First-principles data

- BaAu2VSe4 (I222): r2SCAN+rVV10 (remark: may be too low, without LO-TO splitting) highest lattice vibrational frequency 340 cm-1
- Ga4TeSe3 (P63mc, #186): r2SCAN+rVV10 highest lattice vibrational frequency 303 cm-1, average phonon frequency ⟨ω⟩ 154 cm-1, first-moment Debye temperature 296 K, width of the largest phonon bandgap 54 cm-1, vibrational zero-point energy 28.7 meV/atom, specific heat cv at 298 K 0.293 kJ/(kg K)
- NdPd2Si2 (I4/mmm, #139): r2SCAN highest lattice vibrational frequency 401 cm-1, average phonon frequency ⟨ω⟩ 184 cm-1, first-moment Debye temperature 354 K, width of the largest phonon bandgap 83 cm-1, vibrational zero-point energy 34.3 meV/atom, specific heat cv at 298 K 0.279 kJ/(kg K)
- ZrCoSn (P-62m, #189): r2SCAN highest lattice vibrational frequency 280 cm-1, average phonon frequency ⟨ω⟩ 164 cm-1, first-moment Debye temperature 314 K, width of the largest phonon bandgap 22 cm-1, vibrational zero-point energy 30.5 meV/atom, specific heat cv at 298 K 0.263 kJ/(kg K)
- AgPtIrO6 (P-31c, #163): r2SCAN (remark: may be too low, without LO-TO splitting) highest lattice vibrational frequency 642 cm-1
- Na2HgO2 (I4/mmm, #139): r2SCAN highest lattice vibrational frequency 709 cm-1, highest LO phonon frequency at Γ 709 cm-1, average phonon frequency ⟨ω⟩ 245 cm-1, first-moment Debye temperature 470 K, width of the largest phonon bandgap 242 cm-1, vibrational zero-point energy 45.5 meV/atom
- MgNiF4 (I41md, #109): r2SCAN+U highest lattice vibrational frequency 583 cm-1, highest LO phonon frequency at Γ 583 cm-1, average phonon frequency ⟨ω⟩ 308 cm-1, first-moment Debye temperature 592 K, width of the largest phonon bandgap 0 cm-1, vibrational zero-point energy 57.4 meV/atom
- CsLi2(OH)3 (P21/m, #11): r2SCAN highest lattice vibrational frequency 3823 cm-1, highest LO phonon frequency at Γ 3823 cm-1, average phonon frequency ⟨ω⟩ 748 cm-1, first-moment Debye temperature 1436 K, width of the largest phonon bandgap 2811 cm-1, vibrational zero-point energy 139.2 meV/atom
- PrRhO3 (Pnma, #62): r2SCAN highest lattice vibrational frequency 621 cm-1, highest LO phonon frequency at Γ 621 cm-1, average phonon frequency ⟨ω⟩ 329 cm-1, first-moment Debye temperature 631 K, width of the largest phonon bandgap 0 cm-1, vibrational zero-point energy 61.2 meV/atom
- Be(OH)2 (P212121): r2SCAN highest lattice vibrational frequency 3621 cm-1, highest LO phonon frequency at Γ 3621 cm-1, average phonon frequency ⟨ω⟩ 1021 cm-1, first-moment Debye temperature 1958 K, width of the largest phonon bandgap 2273 cm-1, vibrational zero-point energy 189.9 meV/atom
- Ba6CeO8 (Fm-3m, #225): r2SCAN highest lattice vibrational frequency 507 cm-1, average phonon frequency ⟨ω⟩ 192 cm-1, first-moment Debye temperature 369 K, width of the largest phonon bandgap 53 cm-1, vibrational zero-point energy 35.7 meV/atom, specific heat cv at 298 K 0.313 kJ/(kg K)
- Hf5Ga2C3 (R-3m, #166): r2SCAN highest lattice vibrational frequency 665 cm-1, average phonon frequency ⟨ω⟩ 275 cm-1, first-moment Debye temperature 527 K, width of the largest phonon bandgap 258 cm-1, vibrational zero-point energy 51.1 meV/atom, specific heat cv at 298 K 0.194 kJ/(kg K)
- Ni2GaO2(BO3) (Pbam, #55): r2SCAN+U highest lattice vibrational frequency 1362 cm-1, highest LO phonon frequency at Γ 1361 cm-1, average phonon frequency ⟨ω⟩ 459 cm-1, first-moment Debye temperature 881 K, width of the largest phonon bandgap 249 cm-1, vibrational zero-point energy 85.4 meV/atom
- Na4Cd2Si3O10 (C2/c): r2SCAN highest lattice vibrational frequency 1071 cm-1, highest LO phonon frequency at Γ 1071 cm-1, average phonon frequency ⟨ω⟩ 399 cm-1, first-moment Debye temperature 765 K, width of the largest phonon bandgap 127 cm-1, vibrational zero-point energy 74.1 meV/atom
- L12 ScRh3: r2SCAN highest lattice vibrational frequency 246 cm-1, average phonon frequency ⟨ω⟩ 163 cm-1, first-moment Debye temperature 313 K, width of the largest phonon bandgap 0 cm-1, vibrational zero-point energy 30.3 meV/atom, specific heat cv at 298 K 0.267 kJ/(kg K)
- VBSe3 (R-3, #148): r2SCAN+rVV10 highest lattice vibrational frequency 787 cm-1, average phonon frequency ⟨ω⟩ 246 cm-1, first-moment Debye temperature 472 K, width of the largest phonon bandgap 187 cm-1, vibrational zero-point energy 45.7 meV/atom, specific heat cv at 298 K 0.361 kJ/(kg K)